1. Pt₂Si₃ in P6₃/mmc: r2SCAN average Pt Bader charge -1.77 e, average Si Bader charge 1.18 e
2. TlAgSnF6 in P312: r2SCAN conduction-band density-of-states effective mass 0.67 m_e, effective conduction band density of states (300 K) 1.4e+19 cm^-3, splitting between the lowest and second-lowest conduction bands 3.01 eV, hole mass 43 m_e, density-of-states mass md* for holes 33 m_e, effective DOS Nv (T = 300 K) 4.7e+21 cm^-3
3. K₂TlLaBr₆ in R3: r²SCAN+rVV10 atomic volume 39.1 A^3/atom
4. Nb₂In in I4/mmm, (1 1 0) facet: r2SCAN surface energy γ 1.91 J/m^2
5. Zn₂SnO₄ (zinc orthostannate) in P4₁22, carriers: holes: HSE06 with spin-orbit coupling where it matters, averaged at 300 K, over all directions average hole effective mass (HSE06) 4.01 m_e
6. YSc₅S₆ in C2/m: r2SCAN formation enthalpy -2.12 eV per atom
7. V2Ir9Pt in P4/mmm: r2SCAN mean imaginary dielectric constant ε₂ due to interband transitions at wavelengths of 800 to 2500 nm 83
8. Fe3Rh2Pd in P4/mmm: r2SCAN plasma energy 5.64 eV, rms electron group velocity at EF 5.10 ×10⁵ m/s, bulk resistivity × electron mean free path 10.9 ×10⁻¹⁶ Ω m², minimum plasma frequency 5.62 eV, max. plasma freq. 5.65 eV, electrical resistivity times electron mean free path (ρ·λ) for transport along the best axis 9.83 ×10⁻¹⁶ Ω m²
9. tetragonal AgGaSe₂(101) covered by trigonal Ag₂F(011̄1): r²SCAN+rVV10 (remark: this method failed a lab check: work of separation) W_sep 0.99 J/m^2
10. Ca2N in R-3m: phonons alone in r²SCAN, at 300 K electron MFP at 300 K (r²SCAN, incl. SOC correction if any) 34.2 nm, phonon contribution to the electrical resistivity at 300 K at the r2SCAN level, with any spin-orbit coupling (SOC) correction included 9.82 uOhm cm
11. Ba2LaO3F in P4/nmm: SevenNet-l3i5+D3(BJ) (machine-learned potential) frequency of the lowest Γ-point optical mode (negative values denote imaginary frequencies) -101.7 1/cm
12. Cu₂MgAlSe₄ in I4̄2m: r2SCAN calculated energy band gap 0.00 eV